Computed values

strontium tungstate (Cmc21, No. 36) | DFT-r2SCAN (remark: doubtful: it includes the strain energy of another functional's geometry) | E − E(I41/a): 93.76 meV/atom